{"compound": "SrCePdO4", "space_group": "I4mm", "method": "SevenNet-l3i5 (machine-learned potential)", "unit cell volume (Z = 2) [Å³]": 206.9, "volume per atom [Å³]": 14.78}
{"compound": "hcp Fe", "space_group": "P6₃/mmc", "method": "r2SCAN meta-GGA", "unit cell volume (2 atoms) [Å³]": 19.72}
{"compound": "Ba₅Se₃STe", "space_group": "Imm2", "method": "GGA-PBEsol", "unit cell volume [Å³]": 720.5, "number of formula units Z": 2}
{"compound": "Ag₄Au", "space_group": "Immm", "method": "HSE06 hybrid DFT", "unit cell volume (10 atoms) [Å³]": 176.5}
{"compound": "Hg6Se3TeS2", "space_group": "P2", "method": "GGA-PBEsol", "unit cell volume [Å³]": 308.0, "number of formula units Z": 1}
{"compound": "Ni₂CoB", "space_group": "Cmcm", "method": "MACE-MPA-0 (machine-learned potential)", "unit cell volume [Å³]": 149.4, "number of formula units Z": 4}
{"compound": "La3Te4", "space_group": "I-43d", "method": "GGA-PBEsol", "unit cell volume [Å³]": 863.8, "number of atoms in the cell": 28}
{"compound": "K₂Zr(C₂O₄)₃·2H₂O", "space_group": "C2/c", "method": "r²SCAN+rVV10", "unit cell volume [Å³]": 1371, "number of formula units Z": 4, "volume per atom [Å³]": 12.69}
{"compound": "AuHf", "space_group": "Pm3̄m", "method": "GGA-PBEsol", "unit cell volume (2 atoms) [Å³]": 37.90}
{"compound": "Mg₇Y", "space_group": "I4/mmm", "method": "r2SCAN meta-GGA", "unit cell volume (16 atoms) [Å³]": 383.7, "volume per atom [Å³]": 23.98}
{"compound": "CaS₂", "space_group": "C2/c", "method": "r2SCAN meta-GGA", "unit cell volume [Å³]": 268.0, "number of formula units Z": 4, "volume per atom [Å³]": 22.33}
{"compound": "Zn₂Rh", "space_group": "Cmcm", "method": "GGA-PBE", "unit cell volume (Z = 4) [Å³]": 167.3, "volume per atom [Å³]": 13.94}
{"compound": "NiYGe₃", "space_group": "Cmmm", "method": "r2SCAN meta-GGA", "unit cell volume [Å³]": 357.2, "number of formula units Z": 4}
{"compound": "Cu₃Ti", "space_group": "P4/mmm", "method": "DFT-LDA", "remark": "doubtful", "unit cell volume [Å³]": 49.70, "number of formula units Z": 1, "volume per atom [Å³]": 12.43}
{"compound": "Rb4AuHCl2", "space_group": "P2/m", "method": "HSE06 hybrid DFT", "unit cell volume [Å³]": 299.0, "number of formula units Z": 1}
{"compound": "NbLi₄Se₂Cl₃", "space_group": "R3̄m", "method": "r²SCAN+rVV10", "unit cell volume (hexagonal axes) [Å³]": 1015, "number of formula units Z": 6}